According to r²SCAN, tetragonal CaCuSF in P4/nmm has a unit cell volume of 120.0 Å³, a number of atoms in the cell of 8 and a volume per atom of 15.00 Å³.